Simulation summary

According to PBEsol, Sr2Ru4Si3Ge [Amm2] (under 10 GPa) has a density of states within about 0.2 eV of the Fermi level of 0.388 states/eV per atom.
At the optB88-vdW level, MoRh [Cmmm] shows a density of states within about 0.2 eV of the Fermi level of 0.926 states/eV per atom and a mean Fermi velocity of 3.542 10⁵ m/s.
At the PBEsol level, Zr3Ag2PdAl3 [P-62m] shows a density of states within about 0.2 eV of the Fermi level of 0.522 states/eV per atom, a shear modulus (Hill average) of 61.80 GPa, a Young's modulus (Hill average) of 160.4 GPa, an elastic constant C11 of 198.7 GPa, an elastic constant C12 of 86.71 GPa and an elastic constant C13 of 108.1 GPa.
According to SCAN+rVV10, La2Ni4ZnGa3 [P-4m2] (uniaxially strained by -2.4% along [110]) has a density of states within about 0.2 eV of the Fermi level of 0.768 states/eV per atom.
At the mBEEF level, the (100) surface of AuSnBi2 [Pmmn] (7.8 Å thin film) (remark: doubtful) shows a density of states within about 0.2 eV of the Fermi level of 0.567 states/eV per atom.
At the PBEsol level, the (100) surface of Ta2Si [I4/mcm] (12.3 Å thin film) shows a density of states within about 0.2 eV of the Fermi level of 0.798 states/eV per atom.
At the r²SCAN level, Zr5Zn2C3 [R-3m] shows a density of states within about 0.2 eV of the Fermi level of 0.517 states/eV per atom.
According to SOGGA, CrMn2Ga [Fm-3m] ((001) plane strained biaxially by +2.4%, remaining dimensions unchanged) (remark: doubtful) has a density of states within about 0.2 eV of the Fermi level of 0.883 states/eV per atom, a mean Fermi velocity of 1.803 10⁵ m/s, a spin polarisation near the Fermi level of -88.17 %, a largest spin moment on one atom of 1.236 μB, an energy relative to the unstrained cell of 18.08 meV/atom and a mean in-plane stress, positive in tension of 9.976 GPa.
According to r2SCAN+rVV10, the (100) surface of CaNiSb2 [P4/nmm] (6.5 Å thin film) has a density of states within about 0.2 eV of the Fermi level of 0.691 states/eV per atom.
At the BEEF-vdW level, AgCu2Cl4 [P-42m] (under 1 GPa) shows a density of states within about 0.2 eV of the Fermi level of 1.221 states/eV per atom.
According to revTPSS, PdNiCuSn [I-4m2] has a density of states within about 0.2 eV of the Fermi level of 0.425 states/eV per atom and a mean Fermi velocity of 6.538 10⁵ m/s.
At the HSE06 level, AgTaWMo [Cmm2] shows a density of states within about 0.2 eV of the Fermi level of 0.565 states/eV per atom and a mean Fermi velocity of 5.603 10⁵ m/s.
According to SCAN, hexagonal WC [P-6m2] (+4.5% shear strain between [0001] and [11-20]) has a density of states within about 0.2 eV of the Fermi level of 0.141 states/eV per atom, an energy relative to the unstrained cell of 21.61 meV/atom and a shear stress of 14.83 GPa.
At the LDA level, ordered Mg0.5Zn0.5Ag [P4/mmm] shows a density of states within about 0.2 eV of the Fermi level of 0.246 states/eV per atom.
At the HSE06 level, the (010) surface of Ba5Ca [Amm2] (8.5 Å thin film) shows a density of states within about 0.2 eV of the Fermi level of 1.246 states/eV per atom.
At the MS2 level, ZrAgGa2 [P4/mmm] (+1.5% biaxial strain parallel to (001)) shows a density of states within about 0.2 eV of the Fermi level of 0.349 states/eV per atom and a mean Fermi velocity of 6.471 10⁵ m/s.